Calculated properties

- LiZnCl<sub>3</sub> (space group Cmc2<sub>1</sub>): r2SCAN+D3(BJ) conventional cell volume (20 atoms) 426.9 Å³, volume per atom 21.34 Å³